{"compound": "Mg2La2Pd", "space_group": "I4/mmm", "method": "DFT-r2SCAN", "unit cell volume [Å³]": 274.3, "number of formula units Z": 2}